r²SCAN+rVV10 shifted to the HSE06 gap gives Mg₃Cd₂O₄(OH)₂ [P3̄m1] a refractive index at 589 nm (across c) of 1.86 and a refractive index at 589 nm (along c) of 1.92.

r²SCAN+rVV10 shifted to the HSE06 gap predicts that YHBr₃ [P2/c] has a refractive index at 589 nm (along b) of 1.78, a refractive index at 589 nm (nearly perpendicular to the ab plane) of 1.82 and a refractive index at 589 nm (at 4° from a) of 1.83.

r²SCAN+rVV10 shifted to the HSE06 gap gives K6OSe2 [P-3m1] a refractive index at 589 nm (across c) of 1.93 and a refractive index at 589 nm (along c) of 1.96.

r²SCAN shifted to the HSE06 gap predicts that ZnPuF₅ [C2/c] has a refractive index at 589 nm (along b) of 1.50, a refractive index at 589 nm (at 4° from c) of 1.50 and a refractive index at 589 nm (nearly perpendicular to the bc plane) of 1.53.

r²SCAN+U shifted to the HSE06 gap gives Li₃MoO₄ [Pmmn] a refractive index at 589 nm (along a) of 2.14, a refractive index at 589 nm (along b) of 1.76 and a refractive index at 589 nm (along c) of 2.05.

r²SCAN shifted to the HSE06 gap gives SrLaScO₄ [Cmc2₁] a refractive index at 589 nm (along a) of 1.98, a refractive index at 589 nm (along b) of 2.03 and a refractive index at 589 nm (along c) of 2.02.

r²SCAN+U shifted to the HSE06 gap predicts that BaCo(SeO₄)₂ [R3̄] has a refractive index at 589 nm (across c) of 1.87 and a refractive index at 589 nm (along c) of 1.81.

r²SCAN+rVV10 shifted to the HSE06 gap gives CdCl₂ [R3̄m] a refractive index at 589 nm (across c) of 1.89 and a refractive index at 589 nm (along c) of 1.85. As measured, it has a refractive index of 1.85 (at 589 nm, middle principal value).

r²SCAN shifted to the HSE06 gap gives Pb(N₃)Cl [P2₁/m] a refractive index at 589 nm (nearly perpendicular to the ab plane) of 2.07, a refractive index at 589 nm (along b) of 2.07 and a refractive index at 589 nm (at 5° from a) of 2.92.

r²SCAN shifted to the HSE06 gap predicts that LiCuP₂O₆ [C2/c] has a refractive index at 589 nm (nearly perpendicular to the ab plane) of 1.63, a refractive index at 589 nm (along b) of 1.66 and a refractive index at 589 nm (at 10° from a) of 1.66.

r²SCAN+rVV10 shifted to the HSE06 gap gives Li₂InAlTe₄ [I4̄] a refractive index at 589 nm (across c) of 2.72 and a refractive index at 589 nm (along c) of 2.75.

r²SCAN shifted to the HSE06 gap gives Li₂CeSbS₄ [Imma] a refractive index at 589 nm (along a) of 2.67, a refractive index at 589 nm (along b) of 2.64 and a refractive index at 589 nm (along c) of 2.62.